Simulation summary

Q: What does r2SCAN+U+rVV10 give for K3Mn2SnCl9 (space group P-3m1)?
A: The m_h* (ab plane) is 1.1 m_0 and the hole effective mass along the c axis is 6.5 m_0.

Task: estimate the r2SCAN+U result for monoclinic CeI2Br (space group P2_1/m, no. 11).
Answer: calculated direct gap E_g^dir 1.71 eV and calculated E_g^SOC 1.43 eV

Task: estimate the r2SCAN meta-GGA result for L12 TiIr3 (space group Pm-3m, no. 221).
Answer: Bader volume averaged over Ti sites 8.3 Å³ and Bader volume averaged over Ir sites 16.3 Å³

Q: What does r2SCAN with spin–orbit coupling give for TbCoSi3 (space group I4mm) (remark: The undoped crystal's own electrons and holes change the coefficient by 10 μV/K or more up to 10²¹ per cm³ at 300 K, up to 10²¹ at 600 K and up to 10²¹ at 900 K, and the second set's often at heavier doping and lower temperature too. Those values, of which some even have their sign reversed, hang on the overlap, and on giving electrons and holes the same relaxation time)?
A: The undoped electrical conductivity over relaxation time along the a axis at 300 K is 380 ×10¹⁸ per Ω m s, the undoped electrical conductivity over relaxation time along the a axis at 600 K is 380 ×10¹⁸ per Ω m s, the undoped electrical conductivity over relaxation time along the a axis at 900 K is 390 ×10¹⁸ per Ω m s, the intrinsic c-axis conductivity normalised by the relaxation time τ at 300 K is 250 ×10¹⁸ per Ω m s, the intrinsic c-axis conductivity normalised by the relaxation time τ at 600 K is 250 ×10¹⁸ per Ω m s and the intrinsic c-axis conductivity normalised by the relaxation time τ at 900 K is 250 ×10¹⁸ per Ω m s.

Q: What does HSE06 with spin–orbit coupling give for holes in monoclinic Ba2Ta2O7 (space group C2/m, no. 12)?
A: The S at carrier concentration 1e+18 cm⁻³ and T = 600 K is 779 μV/K, the S at carrier concentration 1e+19 cm⁻³ and T = 600 K is 581 μV/K, the S at carrier concentration 1e+20 cm⁻³ and T = 600 K is 383 μV/K and the S at carrier concentration 1e+21 cm⁻³ and T = 600 K is 190 μV/K.

Q: What does HSE06 with spin–orbit coupling give for electrons in the conduction band of triclinic ZnV2O2F8 (space group P-1, no. 2) (remark: The electrons are so heavy that they may hop rather than move in bands, which the calculation assumes)?
A: The S at carrier concentration 1e+18 cm⁻³ and T = 900 K is -864 μV/K, the S at carrier concentration 1e+19 cm⁻³ and T = 900 K is -666 μV/K, the S at carrier concentration 1e+20 cm⁻³ and T = 900 K is -467 μV/K and the S at carrier concentration 1e+21 cm⁻³ and T = 900 K is -266 μV/K.

Task: estimate the r2SCAN meta-GGA result for tetragonal Mg4Ag15Ga (space group P4/mmm, no. 123).
Answer: volume per atom 17.4 Å³/atom

Task: estimate the r2SCAN meta-GGA result for monoclinic PdPtF6 (space group P2_1/c, no. 14).
Answer: m_h* (∥ b) 2.8 m_0, hole effective mass at 12° from the a axis 3.0 m_0 and hole effective mass m_h* at 12° from the (001) normal 6.6 m_0

Q: What does HSE06 hybrid DFT give for monoclinic K3AsBr6 (space group P2_1/c, no. 14)?
A: The calculated bandgap energy is 3.87 eV.

Q: What does r2SCAN meta-GGA give for orthorhombic Sc4SiS2 (space group Cmcm, no. 63)?
A: The total magnetic moment per atom is 0.00 μB per atom.

Task: estimate the evGW0@PBEsol result for trigonal BaPb2Te3 (space group P-3m1, no. 164) (ε_biax = +0.5% in the (0001) plane).
Answer: calculated bandgap energy 1.74 eV

Task: estimate the r2SCAN meta-GGA result for cubic Mg3HgTe4 (space group P-43m, no. 215).
Answer: calculated direct gap E_g^dir 1.55 eV